Calculated properties

Crystal  Symmetry  Functional  Remark  Optical dielectric constant  n  Birefringence Δn  Reflectance in the transparent region below the gap  Electronic dipole polarizability [Å³ per formula unit]  Maximum polar-mode LO frequency ωLO [cm⁻¹]  experiment
beta-cristobalite SiO2  Fd-3m  r2SCAN  has imaginary modes  2.01  1.42  0.000  0.030  3.04  1291  refractive index 1.479 (high cristobalite (cubic), at 589 nm); SiO2 (amorphous): electronic permittivity 2.13; SiO2 (quartz, P3121): size of the birefringence 0.00906 (single crystal, at 632.8 nm)